First-principles data

## Nb₂BeBP (space group P6̄m2, #187)
r2SCAN meta-GGA results
line resistivity at 8 nm linewidth and 300 K (square cross-section, r2SCAN): 52.4 μΩ cm

## Y2Ga2AlSi (space group P-6m2)
r2SCAN meta-GGA results
line resistivity at 8 nm linewidth and 300 K (square cross-section, r2SCAN): 32.1 μΩ cm

## Rh₂BeGe (space group Fm3̄m, #225)
r2SCAN meta-GGA results
line resistivity at 8 nm linewidth and 300 K (square cross-section, r2SCAN): 42.9 μΩ cm

## Ca₂N (space group R3̄m, #166)
r2SCAN meta-GGA results
line resistivity at 8 nm linewidth and 300 K (square cross-section, r2SCAN): 26.2 μΩ cm

## Ti₂NH (space group P3m1, #156)
r2SCAN meta-GGA results
line resistivity at 8 nm linewidth and 300 K (square cross-section, r2SCAN): 36.3 μΩ cm

## LaYCF (space group P-3m1)
r2SCAN meta-GGA results
line resistivity at 8 nm linewidth and 300 K (square cross-section, r2SCAN): 189.0 μΩ cm

## Zr2HgN (space group P63/mmc)
r2SCAN meta-GGA results
line resistivity at 8 nm linewidth and 300 K (square cross-section, r2SCAN): 31.5 μΩ cm

## ScTiB2C (space group R3m)
r2SCAN meta-GGA results
line resistivity at 8 nm linewidth and 300 K (square cross-section, r2SCAN): 28.1 μΩ cm

## Ac2GeBr (space group R-3m)
r2SCAN meta-GGA results
line resistivity at 8 nm linewidth and 300 K (square cross-section, r2SCAN): 73.1 μΩ cm

## Rb₂Pd₂TlBi (space group Pm, #6)
r2SCAN meta-GGA results
line resistivity at 8 nm linewidth and 300 K (square cross-section, r2SCAN): 67.9 μΩ cm

## BaCu2Ga (space group R-3m)
r2SCAN meta-GGA results
line resistivity at 8 nm linewidth and 300 K (square cross-section, r2SCAN): 22.9 μΩ cm

## LaThBe₂Si₂ (space group P3̄m1, #164)
r2SCAN meta-GGA results
line resistivity at 8 nm linewidth and 300 K (square cross-section, r2SCAN): 46.5 μΩ cm

## TiNb₂Au₂ (space group I4mm, #107)
r2SCAN meta-GGA results
line resistivity at 8 nm linewidth and 300 K (square cross-section, r2SCAN): 42.4 μΩ cm

## RbOs₂P₂ (space group I4/mmm, #139)
r2SCAN meta-GGA results
line resistivity at 8 nm linewidth and 300 K (square cross-section, r2SCAN): 26.2 μΩ cm

## RbKCu₄Si₂ (space group R3̄m, #166)
r2SCAN meta-GGA results
line resistivity at 8 nm linewidth and 300 K (square cross-section, r2SCAN): 20.7 μΩ cm

## Nb3Re (space group Fm-3m)
r2SCAN meta-GGA results
line resistivity at 8 nm linewidth and 300 K (square cross-section, r2SCAN): 15.9 μΩ cm

## BaZnGaSn₂ (space group I4mm, #107)
r2SCAN meta-GGA results
line resistivity at 8 nm linewidth and 300 K (square cross-section, r2SCAN): 23.8 μΩ cm

## Li2PtP (space group F-43m)
r2SCAN meta-GGA results
line resistivity at 8 nm linewidth and 300 K (square cross-section, r2SCAN): 59.2 μΩ cm

## LiPdH₂ (space group P4/mmm, #123)
r2SCAN meta-GGA results
line resistivity at 8 nm linewidth and 300 K (square cross-section, r2SCAN): 10.4 μΩ cm

## Zr₂CTe₂ (space group R3̄m, #166)
r2SCAN meta-GGA results
line resistivity at 8 nm linewidth and 300 K (square cross-section, r2SCAN): 84.6 μΩ cm

## ScRh₃ (space group Pm3̄m, #221)
r2SCAN meta-GGA results
line resistivity at 8 nm linewidth and 300 K (square cross-section, r2SCAN): 24.8 μΩ cm

## K₃H (space group P3̄m1, #164)
r2SCAN meta-GGA results
line resistivity at 8 nm linewidth and 300 K (square cross-section, r2SCAN): 21.2 μΩ cm

## LiCa₂Pd₂ (space group Immm, #71)
r2SCAN meta-GGA results
line resistivity at 8 nm linewidth and 300 K (square cross-section, r2SCAN): 13.1 μΩ cm

## NaSr₄ (space group P6₃/mmc, #194)
r2SCAN meta-GGA results
line resistivity at 8 nm linewidth and 300 K (square cross-section, r2SCAN): 52.9 μΩ cm

## Mg₂NiPdSb₂ (space group R3m, #160)
r2SCAN meta-GGA results
line resistivity at 8 nm linewidth and 300 K (square cross-section, r2SCAN): 23.2 μΩ cm

## SrPt₂Zn₂ (space group I4/mmm, #139)
r2SCAN meta-GGA results
line resistivity at 8 nm linewidth and 300 K (square cross-section, r2SCAN): 31.8 μΩ cm